{"formula": "BaO3", "sg": "Aea2, #41", "xc": "r²SCAN, harmonic", "upper edge divided by lower edge of the lowest-frequency gap in the r2SCAN phonon spectrum (set to 1 without a gap)": 1.2, "phonon zero-point energy computed with the r2SCAN functional [meV per atom]": 56.8, "vibrational entropy S_vib at 298 K (r2SCAN) [J/(mol K)]": 110.0}
{"formula": "Cu2InTe3", "sg": "Imm2, #44", "xc": "r²SCAN+rVV10", "formation energy relative to the convex hull [meV per atom]": 2, "crystal binding energy relative to isolated atoms [eV/atom]": 3.31, "D(EF) [per eV per atom]": 0.42, "bare linear specific-heat coefficient γb [mJ/(mol K²)]": 6.00, "ρ_calc [g/cm^3]": 6.21, "heat of formation with spin-orbit effects included [eV/atom]": -0.240}
{"formula": "Ti4Mo3Ni", "sg": "Pmmm", "xc": "r²SCAN", "formation energy relative to the convex hull [meV per atom]": 62, "crystal binding energy relative to isolated atoms [eV/atom]": 5.17, "D(EF) [per eV per atom]": 1.09, "bare linear specific-heat coefficient γb [mJ/(mol K²)]": 20.56, "ρ_calc [g/cm^3]": 7.39}
{"formula": "Al21.4Hf16.8O53.7N8 glass", "xc": "r²SCAN+rVV10", "remark": "a learned potential made the glass", "phonon entropy Sph (T = 300 K) [k_B per atom]": 2.00, "zero point energy EZP [meV per atom]": 79.9}
{"formula": "half-Heusler ScNiSb", "sg": "F-43m, #216", "xc": "r²SCAN", "entropy of lattice vibrations at 50 K [J/(mol K)]": 5.4, "entropy of lattice vibrations at 100 K [J/(mol K)]": 25.5, "entropy of lattice vibrations at 200 K [J/(mol K)]": 63.6, "entropy of lattice vibrations at 298 K [J/(mol K)]": 90.3, "entropy of lattice vibrations at 600 K [J/(mol K)]": 140.7, "entropy of lattice vibrations at 1000 K [J/(mol K)]": 178.5}
{"formula": "TiNb2Ga", "sg": "P4/mmm, #123", "xc": "r²SCAN", "formation energy relative to the convex hull [meV per atom]": 70, "crystal binding energy relative to isolated atoms [eV/atom]": 5.38, "D(EF) [per eV per atom]": 0.99, "bare linear specific-heat coefficient γb [mJ/(mol K²)]": 9.32, "ρ_calc [g/cm^3]": 7.51}
{"formula": "ScPdGa2", "sg": "Pnma, #62", "xc": "r²SCAN", "formation energy relative to the convex hull [meV per atom]": 9, "crystal binding energy relative to isolated atoms [eV/atom]": 4.24, "D(EF) [per eV per atom]": 0.36, "bare linear specific-heat coefficient γb [mJ/(mol K²)]": 3.36, "ρ_calc [g/cm^3]": 7.22}
{"formula": "YRu2P2", "sg": "I4/mmm", "xc": "r²SCAN", "entropy of lattice vibrations at 50 K [J/(mol K)]": 7.5, "entropy of lattice vibrations at 100 K [J/(mol K)]": 34.5, "entropy of lattice vibrations at 200 K [J/(mol K)]": 89.0, "entropy of lattice vibrations at 298 K [J/(mol K)]": 131.0, "entropy of lattice vibrations at 600 K [J/(mol K)]": 212.5, "entropy of lattice vibrations at 1000 K [J/(mol K)]": 275.0}